First-principles data

Within r2SCAN+rVV10, ZnTlBr3 [P1] is found to have a unit-cell volume of 309.4 Å³ and a number of formula units Z of 2. Within r2SCAN+rVV10, InCd3Y4 [R-3m] is found to have a unit-cell volume (hexagonal axes, Z = 3) of 619.4 Å³. Within r2SCAN meta-GGA, Zn2AgI5 [P1] is found to have a unit-cell volume (8 atoms) of 307.2 Å³. Pt6FeCr [P4/mmm] was studied in DFT (PBEsol), where its unit-cell volume equals 115.1 Å³, its number of atoms in the cell equals 8 and its volume per atom equals 14.39 Å³. thallium indium selenide [R3m] was studied in r2SCAN+rVV10, where its unit-cell volume (hexagonal axes) equals 319.7 Å³ and its number of formula units Z equals 3. HoZnPO [R-3m] was studied in DFT (PBE), where its unit-cell volume (hexagonal axes) equals 395.8 Å³ and its number of formula units Z equals 6. Within r2SCAN+rVV10, Ca2Fe2O5 [Pnma] is found to have a unit-cell volume (36 atoms) of 439.9 Å³. Within r2SCAN meta-GGA, Ba5Bi2O11 [Amm2] is found to have a unit-cell volume (36 atoms) of 616.3 Å³. Within HSE06 hybrid DFT, ordered Hg0.4Zn0.6S [Imm2] is found to have a unit-cell volume (20 atoms) of 443.0 Å³. thorium(II) chloride [R-3m] was studied in rev-vdW-DF2, where its unit-cell volume (hexagonal axes, 9 atoms) equals 232.8 Å³. Within DFT (PBEsol), HfTiN2 [P4/mmm] is found to have a unit-cell volume of 41.80 Å³ and a number of formula units Z of 1. Within r2SCAN+rVV10, CoTeI [P21/m] is found to have a unit-cell volume (6 atoms) of 156.6 Å³. Ga2PSb [R-3m] was studied in DFT (PBEsol), where its unit-cell volume (hexagonal axes) equals 236.2 Å³, its number of formula units Z equals 3 and its volume per atom equals 19.68 Å³. Within HSE06 hybrid DFT, ordered ZnS0.5Se0.5 [I-42d] is found to have a unit-cell volume (16 atoms) of 344.0 Å³. Within vdW-DF2, Pd2PtZr [P4/mmm] is found to have a unit-cell volume of 71.39 Å³ and a number of atoms in the cell of 4. Sn2Li6SiF18 [P3] was studied in DFT (PBEsol), where its unit-cell volume equals 297.6 Å³, its number of formula units Z equals 1 and its volume per atom equals 11.02 Å³.